Calculated properties

PET-OMAD-S (machine-learned potential) predicts that PdAuSiSb (P3m1) has a unit cell volume (4 atoms) of 76.20 Å³.